hybrid DFT (HSE06) gives KLi2BiS4 in I-42m, no. 121 a volume of the conventional unit cell of 399.9 Å³ and a number of atoms in the cell of 16.
DFT (PBEsol) predicts that CaC2-type strontium dicarbide has a volume of the unit cell (Z = 2) of 110.5 Å³.
r2SCAN+rVV10 predicts that antimony sulfobromide in Pnma, no. 62 has a cell volume V (12 atoms) of 321.5 Å³.
DFT-LDA gives LiIn2S4 in Fd-3m a conventional cell volume (56 atoms) of 1159 Å³.
SevenNet-l3i5 (machine-learned potential) predicts that VSn2 in P6422, no. 181 has a unit cell volume of 186.1 Å³, a number of atoms in the cell of 9 and a volume per atom of 20.68 Å³.
r2SCAN+D3(BJ) gives 1T-hafnium disulphide in P-3m1, no. 164 a volume of the unit cell of 66.54 Å³ and a number of atoms in the cell of 3.
r2SCAN+rVV10 gives SnGe2Br4 in P-3m1, no. 164 a cell volume (7 atoms) of 220.7 Å³.
DFT (r2SCAN) gives BaPdSnSi2 in I4mm, no. 107 a cell volume of 225.3 Å³ and a number of formula units Z of 2.
DFT (r2SCAN) gives Sm2MgPdO6 in P21/c a unit cell volume of 236.0 Å³, a number of formula units Z of 2 and a volume per atom of 11.80 Å³.
SevenNet-0 (machine-learned potential) gives Ba2NI in R-3m a conventional cell volume (hexagonal axes, Z = 3) of 388.8 Å³.
DFT (r2SCAN) gives Sc2Fe3Ir in P63/mmc, no. 194 a unit-cell volume of 182.3 Å³ and a number of atoms in the cell of 12.
TM gives TaPd6Al in P4/mmm, no. 123 a volume of the conventional unit cell (8 atoms) of 117.7 Å³.